Simulation summary

compound  symmetry  method  remark  result  experiment
RbTlBe2F8  C2/m  r²SCAN  -  energy above hull 40 meV/atom; cohesive energy 4.38 eV/atom; density 4.14 g/cm³; formation energy with spin-orbit coupling -2.917 eV/atom  -
SrSc2O4  Fd-3m  r²SCAN  -  energy above hull 63 meV/atom; cohesive energy 6.62 eV/atom; density 4.05 g/cm³  SrSc2O4 (Pnma): density 4.59 g/cm³
monoclinic Ru₄H₃BC₁₂O₁₂  Cm  r2SCAN+rVV10  -  energy above hull 326 meV/atom; cohesive energy 5.83 eV/atom; density 2.72 g/cm³  -
Ru2OF5  P3121  r²SCAN  -  energy above hull 0.0 meV/atom; cohesive energy 4.27 eV/atom; density 5.38 g/cm³  -
C9H13NOS2  P21/m  r2SCAN+rVV10  -  energy above hull 122 meV/atom; cohesive energy 4.54 eV/atom; density 1.48 g/cm³  -
Ca3SnBr8  R-3m  r2SCAN+rVV10  -  energy above hull 11 meV/atom; cohesive energy 3.75 eV/atom; density 3.72 g/cm³; formation energy with spin-orbit coupling -1.915 eV/atom  -
tetragonal Zn₂GdLaSb₂O₂  P4mm  r²SCAN  -  energy above hull 6 meV/atom; cohesive energy 4.59 eV/atom; density 7.05 g/cm³; formation energy with spin-orbit coupling -1.885 eV/atom  -
Sr6HoSc(BO3)6  R-3  r²SCAN  4f levels left out  energy above hull 0.0 meV/atom; density 4.51 g/cm³  -